crystal	symmetry	method	remark	result
MnFePdSi	F-43m	PW91	another spin order may be lower	magnetic moment 4.90 μB per formula unit
Sm2Ni2Si2I	I4/mmm, No. 139	DFT (r2SCAN)	4f moments left out	total spin moment 0.00 μB/formula unit
tetragonal DyNbO4	-	r2SCAN+rVV10	4f moments left out	total magnetic moment 0.00 μB per formula unit
Y4AlTe3	P2/c	DFT (PBEsol)	-	total magnetic moment 0.00 μB/formula unit